First-principles data

Task: estimate the r2SCAN+rVV10 result for SrTi2H6 [R-3m, no. 166].
Answer: volume of the unit cell (hexagonal axes) 509.2 Å³ and number of atoms in the cell 54

Q: What does HSE give for AgCuGa2Te2Se2 [C2, no. 5]?
A: The volume of the unit cell (16 atoms) is 422.0 Å³.

Q: What does r2SCAN+rVV10 give for tetragonal LaPt2Ge2?
A: The volume of the unit cell is 192.4 Å³ and the number of formula units Z is 2.

Q: What does SOGGA11 give for SnC [P42/mnm, no. 136]?
A: The volume of the unit cell is 133.6 Å³ and the number of formula units Z is 4.

Q: What does r2SCAN+rVV10 give for Li6BP(PO4)2 [Pm, no. 6]?
A: The volume of the unit cell (72 atoms) is 774.0 Å³ and the volume per atom is 10.75 Å³.

Q: What does r²SCAN give for RbAg3Te2 [C2/m, no. 12]?
A: The volume of the unit cell (Z = 2) is 438.9 Å³ and the volume per atom is 36.58 Å³.

Q: What does HSE give for CaBe2N2 [P-3m1, no. 164]?
A: The volume of the unit cell (5 atoms) is 45.20 Å³.

Q: What does r2SCAN+rVV10 give for Ba8Bi4O3 [C2, no. 5]?
A: The volume of the unit cell (Z = 2) is 1059 Å³ and the volume per atom is 35.29 Å³.